Computed values

## Nb$_8$Ru$_3$IrCo$_{12}$ (#166)
SevenNet-l3i5 (machine-learned potential) results
cell volume V (hexagonal axes, Z = 3): 976.5 Å³
volume per atom: 13.56 Å³

## CdHgZn$_2$S$_4$ (#156)
PET-OMAD-S (machine-learned potential) results
cell volume V: 352.0 Å³
number of formula units Z: 2

## Mn2Ga5 (P4/mbm)
MACE-MPA-0 (machine-learned potential) results
cell volume V (14 atoms): 210.4 Å³

## Sc$_2$InGaN$_4$ (#156)
GGA-PBEsol results
cell volume V: 109.7 Å³
number of atoms in the cell: 8

## B$_2$NP (#187)
rev-vdW-DF2 results
cell volume V (Z = 1): 48.74 Å³

## Bi$_2$S$_3$ (#12)
rVV10 results
remark: doubtful: it relaxed to a cell whose proportions differ from the given one's by over 8%
cell volume V (Z = 2): 268.5 Å³

## InP (#140)
PET-OMAD-S (machine-learned potential) results
cell volume V (16 atoms): 321.5 Å³

## MgC$_2$ (#12)
r²SCAN results
cell volume V: 145.4 Å³
number of atoms in the cell: 12

## stannite Cu$_2$CdGeSe$_4$ (#121)
PET-OMAD-S (machine-learned potential) results
cell volume V (Z = 2): 361.7 Å³

## Ti$_2$HfS$_4$Se$_2$ (#8)
r²SCAN+D3(BJ) results
cell volume V: 379.8 Å³
number of formula units Z: 2

## Mg2CdHg5Se2Te6 (P1)
r²SCAN results
cell volume V: 536.0 Å³
number of formula units Z: 1

## CsRbSnI$_6$ (#129)
vdW-DF2 results
cell volume V (Z = 2): 863.5 Å³